Calculated properties

| crystal | space group | functional | result |
|---|---|---|---|
| Be₂TeSe | P4̄m2 | DFT-r2SCAN | shear modulus 49 GPa; Young's modulus 118 GPa |
| C₃H₇N₃O₅ | C2/c | r2SCAN+rVV10 | elastic constant (C44) 10.0 GPa; elastic constant (C55) 13.6 GPa; elastic constant (C66) 2.4 GPa; elastic constant (C15) -0.1 GPa; elastic constant (C25) 0.1 GPa; elastic constant (C35) 21.7 GPa |